Ca2Mg3Ir2Ga [Cm] was studied in r2SCAN meta-GGA, where its Ca 3d projected DOS at the Fermi level (states/eV per Ca atom) equals 0.38, its Ir 5d projected DOS at the Fermi level (states/eV per Ir atom) equals 0.43, its Ga 4s projected DOS at the Fermi level (states/eV per Ga atom) equals 0.066 and its Ga 4p projected DOS at the Fermi level (states/eV per Ga atom) equals 0.73.